Calculated properties

barium magnesium copper phosphide BaMgCu2P2 [No. 164] / PBEsol / volume of the unit cell (Z = 1) 108.9 Å³